C2/m Ni3Sn4(100) on I-42m Cu2ZnGeS4(001) / r²SCAN+rVV10 / closest atomic contact across the interface 2.13 Å
LiSrAl3N4 (space group P-1) / DFT (r2SCAN) / Fröhlich coupling constant α for electrons 1.64 / polaron binding energy for electrons 105 meV / polaronic electron mass 0.71 m_0 / hole Fröhlich coupling constant 2.49 / hole polaron binding energy 162 meV / polaronic hole mass 2.0 m_0
NaLiCuPS4 (space group I-4) / DFT (r2SCAN) / low-frequency dielectric constant 8.3
C10H7F3N2O2 (space group P21, #4) / r²SCAN+rVV10 / distance to the convex hull 446 meV/atom / crystal binding energy relative to isolated atoms 4.94 eV per atom / crystallographic density D_x 1.58 g/cm3
Td-MoTe2/single-layer arsenene junction / r²SCAN+rVV10 with HSE06 band edges (remark: this method failed a lab check: a barrier's change between two contacts, against spectra) / n-SBH 1.21 eV / p-SBH 0.894 eV
Li4Pt3Si (space group R32) / DFT (r2SCAN) / lightness (L*) 76 / CIELAB a* -1 / CIELAB b* (+ yellow, − blue) 1 / C* (CIELAB color) 2
C10H24BrN2NaO5 (space group C2, #5), electron carriers / r²SCAN+SOC (remark: The electrons are so heavy that they may hop rather than move in bands, which the calculation assumes) / thermoelectric power at 600 K and a carrier density of 1e+18 cm⁻³ -765 μV K⁻¹ / thermoelectric power at 600 K and a carrier density of 1e+19 cm⁻³ -566 μV K⁻¹ / thermoelectric power at 600 K and a carrier density of 1e+20 cm⁻³ -367 μV K⁻¹ / thermoelectric power at 600 K and a carrier density of 1e+21 cm⁻³ -162 μV K⁻¹
Hg2Zn3S2Te3 (space group Imm2, #44), (0 1 0) face, 6.4 Å thick layer / DFT (PBEsol) / surface energy γ 0.29 J m⁻²
SrCu2O2 (space group I41/amd) / PET-OMAD-S (machine-learned potential) / mean atomic volume 14.3 A^3/atom
CaMgGe2S6 (space group C2/c, #15) / r²SCAN shifted to the HSE06 gap / index of refraction for b-polarized light (589 nm) 2.46 / refractive index for 589 nm light polarised at an angle of 33° to the a-axis 2.47 / index of refraction at 589 nm for light polarized 22° from the c-axis 2.57
Rb2SCl4 (space group I4/mmm) / MACE-MPA-0+D3(BJ) (machine-learned potential) (remark: without LO-TO splitting) / highest optical phonon frequency at Γ 270 cm⁻¹
SrZnSbF (space group P4/nmm, #129) / HSE06+SOC / σ/τ at zero doping and T = 300 K 0.0027 ×10¹⁸ per Ω m s / σ/τ at zero doping and T = 600 K 0.21 ×10¹⁸ per Ω m s / σ/τ at zero doping and T = 900 K 1.1 ×10¹⁸ per Ω m s
MgPd2Zn10 (space group Fmmm) / DFT (r2SCAN) / bare plasma frequency ω_pl 5.92 eV / Fermi velocity v_F (rms) 8.74 ×10⁵ m/s / ρ_0 × λ 13.3 ×10⁻¹⁶ Ω m² / minimum plasma frequency 5.76 eV / maximum plasma frequency 6.08 eV / product of resistivity and electron mean free path along the most favourable axis 12.7 ×10⁻¹⁶ Ω m²
AlTaO4 (aluminium tantalate) (space group I41md, #109), substitutional silicon on the aluminum site / r²SCAN with HSE06 band edges (remark: further charges may be stable) / ZPL for capture of a valence-band hole (initial charge state 0) 3.50 eV / lattice relaxation energy for hole capture by the 0 charge state 0.93 eV / average phonon energy for hole capture in charge state 0 81 meV / S (Huang–Rhys, lower bound) for h⁺ capture at q = 0 11.4 / classical NMP hole-capture barrier (initial charge state 0) 1.78 eV / emission peak energy for radiative hole capture in charge state 0 2.57 eV
Na2BaOTe (space group P4/mmm, #123) / r²SCAN+rVV10 / energy spacing of the two uppermost valence bands 0.52 eV
KHoBeF6 (space group P21/m, #11) / DFT (r2SCAN) / second-order elastic constant C11 82.0 GPa / second-order elastic constant C12 49.2 GPa / second-order elastic constant C13 24.6 GPa / second-order elastic constant C22 130 GPa / second-order elastic constant C23 48.8 GPa / second-order elastic constant C33 75.5 GPa